Calculations on O (oxygen) [I4/mmm, no. 139] with r²SCAN+D3(BJ) yield a volume of the unit cell of 41.88 Å³ and a number of atoms in the cell of 4.

With optB88-vdW, we obtain for famatinite (Cu3SbS4) a unit cell volume of 328.9 Å³ and a number of atoms in the cell of 16.

With hybrid DFT (HSE06), we obtain for NiSnO3 (nickel stannate) [Ibca, no. 73] a unit cell volume of 904.8 Å³, a number of formula units Z of 16 and a volume per atom of 11.31 Å³.

With hybrid DFT (HSE06), we obtain for Ca2SiO4 (dicalcium silicate) [Pbam, no. 55] a unit cell volume (14 atoms) of 154.4 Å³ and a volume per atom of 11.03 Å³.

Calculations on CuBiCl4 [C2/m] with DFT (LDA) (remark: doubtful: it relaxed to a cell whose proportions differ from the given one's by over 8%) yield a unit cell volume (Z = 2) of 266.8 Å³.

With HISS, we obtain for Pb5Si2C [P3m1] a unit cell volume of 217.7 Å³, a number of atoms in the cell of 8 and a volume per atom of 27.21 Å³.

With optB88-vdW, we obtain for ThLiNTe [R-3m, no. 166] a conventional cell volume (hexagonal axes, 24 atoms) of 517.6 Å³.

Calculations on CuAsN2 [I-42d, no. 122] with DFT (r2SCAN) yield a unit-cell volume (16 atoms) of 178.3 Å³.

With DFT (r2SCAN), we obtain for PbGd3N [Pm-3m, no. 221] a conventional cell volume of 115.8 Å³ and a number of formula units Z of 1.

With r²SCAN+D3(BJ), we obtain for MoN [P63/mmc] a cell volume of 79.10 Å³ and a number of formula units Z of 4.

Calculations on Rb4PI [R-3m, no. 166] with PET-OMat-S (machine-learned potential) yield a volume of the conventional unit cell (hexagonal axes) of 940.8 Å³, a number of atoms in the cell of 18 and a volume per atom of 52.27 Å³.

With DFT (r2SCAN), we obtain for HfUN2 [R-3m, no. 166] a conventional cell volume (hexagonal axes) of 157.0 Å³ and a number of formula units Z of 3.

With MACE-MPA-0 (machine-learned potential), we obtain for In6NPAs4 [Pm, no. 6] a unit cell volume (12 atoms) of 316.1 Å³.

Calculations on Cd2PCl [P3m1, no. 156] with DFT-PBEsol yield a unit-cell volume of 109.0 Å³ and a number of formula units Z of 1.

Calculations on Sn4GeSi3 [Pmm2] with DFT-PBE yield a conventional cell volume of 225.9 Å³, a number of formula units Z of 1 and a volume per atom of 28.24 Å³.

Calculations on beta-PbLi [Pm-3m, no. 221] with PBE+D3(BJ) yield a volume of the unit cell (Z = 1) of 42.33 Å³.